Calculated properties

| formula | space group | case | functional | remark | result | expt. |
|---|---|---|---|---|---|---|
| Y2SeF4 | R-3m | - | r²SCAN | - | K/G 2.34; longitudinal acoustic velocity 5.75 km s⁻¹; shear-wave speed cs 3.00 km s⁻¹; average acoustic velocity 3.36 km s⁻¹; characteristic Debye temperature Θ 412 K; κph,min 1.1 W/m·K | - |
| Ba5CaAu4 | C2/m | - | r²SCAN | - | elastic constant C11 39.2 GPa; elastic constant C12 10.8 GPa; elastic constant C13 12.5 GPa; elastic constant C22 33.5 GPa; elastic constant C23 16.1 GPa; elastic constant C33 25.8 GPa | - |
| Sb2AsS2(20-1)/cubic GeTe(100) | - | - | r²SCAN+rVV10 with HSE06 band edges | - | VBO (Sb2AsS2 relative to GeTe) -0.21 eV; CBO (Sb2AsS2 relative to GeTe) 0.11 eV | - |
| BaCo(SeO3)2(101) surface | Pnma | outermost layer Co, subsurface O, 2 O and Se | r²SCAN+U | - | change in distance of the outermost Co atoms from the slab midplane on relaxation -0.93 Å | - |
| TlAuBr3 | Cmc21 | - | r²SCAN+rVV10 | - | free-carrier plasma energy without interband screening 2.88 eV; smallest principal Drude plasma energy ħω_p 0.17 eV; lowest plasmon energy 17.24 eV; interband threshold energy Eib 1.78 eV; solar absorptivity of the opaque material 69 %; daylight transmission at 10 nm thickness 76 % | - |
| SrHfO3(010)/V2Se9(110) | - | - | r²SCAN+rVV10 with HSE06 band edges | - | VBO (SrHfO3 relative to V2Se9) -1.93 eV; CBO (SrHfO3 relative to V2Se9) 2.28 eV | - |
| SrZn2Ti2O7 | Imm2 | T/K = 300 | r²SCAN | - | median mean free path of heat carriers 31 nm; thermal-conductivity-weighted median phonon group velocity 3.5 km s⁻¹; median phonon lifetime (heat-carrying modes) 8.2 ps | - |
| PbReO3F3 | R3 | - | r²SCAN+rVV10 | - | maximum zone-center phonon frequency without the nonanalytic correction 998 cm-1; position of the strongest Raman peak between 120 and 400 cm⁻¹ 396 cm-1; Raman efficiency of the most intense line between 120 and 400 cm⁻¹ 160.6 10⁻⁹ per cm and steradian; area of the most intense Raman band in the 120–400 cm⁻¹ range as a percentage of the full-spectrum area 19 %; combined scattering efficiency of all Raman peaks from 120 to 400 cm⁻¹ (longitudinal optical phonons omitted) 273.5 10⁻⁹ per cm and steradian | - |
| Ba3Sb2O6(011) surface | P-1 | outermost layer Sb, subsurface Ba | r²SCAN | - | surface formation energy 0.31 J m⁻² | - |
| HfTiRh2 | P4/mmm | - | r²SCAN | - | elastic constant C11 301 GPa; elastic constant C12 126 GPa; elastic constant C13 159 GPa; elastic constant C33 299 GPa; elastic constant C44 40.0 GPa; elastic constant C66 45.4 GPa | - |
| dicalcium stannide (Ca2Sn) | Pnma | vacancy on the calcium sublattice, 4c lattice site at (0.02, 0.25, 0.18) in reduced coordinates | r²SCAN with HSE06 band edges | - | (−1/0) level relative to the valence band maximum 0.01 eV; (−1/0) level's depth below the conduction band minimum 0.38 eV; (−2/−1) level relative to the valence band maximum 0.03 eV; (−2/−1) level's depth below the conduction band minimum 0.36 eV | - |
| SrMn7N10 | Pc | - | r²SCAN | - | density of electronic states at εF 0.17 per eV per atom | - |
| Sc2SiTe | Cmcm | - | HSE06 | - | computed energy gap 0.00 eV | - |
| Ca3Rh2Ge7 | Cmmm | - | r²SCAN | - | hyperbolic bandwidth 0.00 eV; average interband dielectric loss factor ε″ over the 800–2500 nm band 39 | - |
| K3MnCrO8 | R3m | manganese antisite on the chromium site, in equilibrium with the host's decomposition products | r²SCAN with HSE06 band edges | further charges may be stable | formation energy (charge +1, Fermi level at VBM) -1.51 eV | - |
| Zn2SeS | R3m | nitrogen replacing selenium, under the most favorable growth conditions for the defect | r²SCAN with HSE06 band edges | - | defect formation energy at mid-gap 1.46 eV | - |
| C11H13N5O4S | P-1 | - | r²SCAN+rVV10 | - | minimum H–N interatomic distance 1.01 Å; minimum C–H interatomic distance 1.08 Å; minimum C–O interatomic distance 1.32 Å; minimum C–N interatomic distance 1.33 Å; shortest C–C distance 1.37 Å; minimum O–S interatomic distance 1.44 Å | - |
| BaSb3 | C2/m | germanium replacing antimony (3-fold site), substituted fraction x = 1/24 | SOGGA | - | density of states within about 0.4 eV of the Fermi energy 0.246 states/eV per atom | - |
| thenardite-type cadmium orthosilicate(111) surface | - | outermost layer Cd, subsurface O, from the bulk band edges | HSE06 | - | conduction band minimum below the vacuum level 3.07 eV | - |
| C22H14BrN3 | Cc | - | r²SCAN+rVV10 | - | energy offset between the first and second valence bands 0.00 eV | - |
| HoGa2 | P6/mmm | - | r²SCAN | - | small-sphere absorption in water over the 400–700 nm range 13 μm²/μm³; small-sphere absorption in water over the 700–1350 nm range 7.4 μm²/μm³ | - |
| HfZrN2 | P6_3/mmc | - | r²SCAN | - | modulus of rigidity 189 GPa; E-modulus 457 GPa | - |
| Sc4SiAsTe2 | P2/m | - | r²SCAN | - | plasma frequency ωp 3.25 eV; rms electron group velocity at EF 5.26 ×10⁵ m/s; ρλ 25.4 ×10⁻¹⁶ Ω m²; ωp,min 2.65 eV; maximum plasma energy ħω_p 3.54 eV; ρ × λ (best axis) 22.2 ×10⁻¹⁶ Ω m² | - |
| In2Ga4O9 | C2/m | - | HSE06 | - | computed min. direct gap 3.62 eV; computed energy gap including spin-orbit interaction 3.62 eV | - |
| YAgSeS | P2_1 | - | r²SCAN | - | vibrational Helmholtz free energy at 50 K 25 meV atom⁻¹; vibrational Helmholtz free energy at 100 K 20 meV atom⁻¹; vibrational Helmholtz free energy at 200 K -4 meV atom⁻¹; vibrational Helmholtz free energy at 298 K -40 meV atom⁻¹; vibrational Helmholtz free energy at 600 K -191 meV atom⁻¹; vibrational Helmholtz free energy at 1000 K -451 meV atom⁻¹ | - |
| HgPuRuO6 | C2/c | - | r²SCAN+U | - | V/N 14.0 Å3/atom | - |
| dibarium germanate (Ba2GeO4) | Pna2_1 | - | r²SCAN shifted to the HSE06 gap | - | static refractive index n(0) 1.83; ε∞ 3.34; refractive index at 589 nm 1.85; long-wavelength birefringence 0.034; Δn at 589 nm 0.036; Abbe value 46 | Ba2GeO4 (orthorhombic, Pnma): refractive index = 1.87 (at 589 nm, greatest principal value) |
| Mg2Ag5Au5 | C2/m | - | r²SCAN | - | free-carrier plasma energy without interband screening 6.92 eV; smallest principal Drude plasma energy ħω_p 6.51 eV; −Re(ε)/Im(ε) at a wavelength of 633 nm 3.4; solar absorptivity of the opaque material 17 %; daylight transmission at 10 nm thickness 48 %; hyperbolic bandwidth 0.00 eV | - |
| dimolybdenum nitride (Mo2N) | P6_3/mmc | (20-23) surface plane | r²SCAN | - | surface formation energy 3.01 J m⁻² | - |
| CaYIn2Te4 | P2/m | - | r²SCAN+rVV10 | - | modulus of rigidity 22.2 GPa; E-modulus 55.8 GPa; Poisson's ratio 0.26; density 5.61 g/cc; bulk modulus 37.7 GPa; universal anisotropy index A^U 1.3 | - |
| PtPdAgGa | P4mm | Zn substituting for Pt, 25% Zn | PBEsol | - | density of states within about 0.4 eV of the Fermi energy 0.322 states/eV per atom | - |
| FePd6Bi | P4/mmm | - | r²SCAN | - | incompressibility 160 GPa | - |